Simulation summary

Within PET-OMat-S+D3(BJ) (machine-learned potential), KNbSe2 (P63/mmc) is found to have a mean lattice thermal conductivity at 300 K of 8.270 W/(m K), a lattice thermal conductivity across the c axis at 300 K of 9.856 W/(m K), a lattice thermal conductivity along the c axis at 300 K of 5.098 W/(m K) and a mean lattice thermal conductivity at 300 K with a single isotope of each element of 8.531 W/(m K).

Within PET-OMat-S (machine-learned potential), Cd4SeTe3 (P3m1) is found to have a mean lattice thermal conductivity at 300 K of 3.490 W/(m K), a lattice thermal conductivity across the c axis at 300 K of 3.502 W/(m K), a lattice thermal conductivity along the c axis at 300 K of 3.468 W/(m K) and a mean lattice thermal conductivity at 300 K with a single isotope of each element of 3.528 W/(m K).